Computed values

| compound | space group | theory | remark | total magnetic moment per formula unit [Bohr magnetons] |
|---|---|---|---|---|
| Eu2SrIrO6 | Fm-3m, #225 | PBEsol | another spin order may be lower | 13.98 |
| BaAuF6 | C2/m, #12 | r2SCAN | - | 0.00 |
| CsCuCoS2 | I-4m2, #119 | HSE06 | other calculations of this phase find no net moment | 3.0 |
| Ti3Al7 | P-4m2, #115 | r2SCAN | - | 0.00 |
| CaCdO2 | P4/mmm, #123 | r2SCAN | - | 0.00 |
| Cr2TeO6 | P42/mnm, #136 | r²SCAN+U | - | 0.00 |
| CuGa2AsS2 | I-4m2, #119 | HSE06 | - | 0.00 |
| WCoIr | Imma, #74 | vdW-DF-cx | doubtful: the smearing may have much effect on the result; another spin order may be lower | 0.75 |
| Ti3AlP4 | Pm, #6 | r²SCAN+rVV10 | - | 0.00 |
| CeMnPuO6 | P42nm, #102 | r²SCAN+U | - | 7.00 |
| epsilon-Fe5Al8 | - | r2SCAN | - | 0.00 |
| Zr6TcAs2 | P-62m, #189 | r2SCAN | - | 0.00 |
| La2ZnSi3 | P6/mmm, #191 | r2SCAN | - | 0.00 |
| Fe2Co3 | I4/mmm, #139 | PBE | - | 10.53 |
| Tl2CeP2S7 | P21/c, #14 | PBE | - | 1.00 |
| TiVO4 | Pmma, #51 | HSE06 | - | 1.00 |
| RuTeF | P3m1 | LDA | another spin order may be lower | 0.99 |
| Zn4AlAsS4 | I-4, #82 | r2SCAN | - | 0.00 |
| CsCuZrS3 | Cmcm, #63 | r²SCAN+rVV10 | - | 0.00 |
| Zr4Fe3Al16 | P4/mmm | r2SCAN | - | 0.00 |
| K2Ga2As2O7 | Imm2 | r2SCAN | - | 0.00 |
| MnPd6Au3 | Pbam, #55 | r2SCAN | - | 0.00 |
| PtSO4 | Im-3m, #229 | r2SCAN | - | 0.00 |
| Y7AsS5 | Cmcm, #63 | r2SCAN | - | 0.66 |
| Ca2SeS | R-3m, #166 | HSE06 | - | 0.00 |
| CuScO3 | R3c, #161 | r2SCAN | - | 0.00 |
| MgPTe3 | R-3, #148 | r²SCAN+rVV10 | - | 0.00 |
| KCaInSb2 | I-4m2, #119 | HSEsol | - | 0.00 |
| KCu4Ge2 | R-3m, #166 | r2SCAN | - | 0.00 |
| CoAg | P4/nmm, #129 | r2SCAN | doubtful: it relaxed to a cell whose proportions differ from the given one's by over 8%; another spin order may be lower | 1.87 |
| DyNiPtO4 | C2 | r²SCAN+U | 4f moments left out | 0.00 |
| ZrV2Se6 | P-31m, #162 | PBEsol+SOC | another spin order may be lower | 2.22 |